First-principles data

When monoclinic MnFe2Ni3 (space group P2/m, no. 10) is calculated with optB88-vdW (remark: another spin order may be lower), the net moment per formula unit is 8.54 μB.